Calculated properties

Compound  Symmetry  Method  Result
IrRh2Al3  Cmmm  PBEsol  lowest optical phonon frequency at Γ (imaginary shown as negative) 120.7 cm^-1; electron-phonon coupling constant λ 0.113; electronic mean free path at T = 300 K 56.83 nm
Co2 Ga1 Zn1  Fm-3m  SOGGA  lowest optical phonon frequency at Γ (imaginary shown as negative) 226.4 cm^-1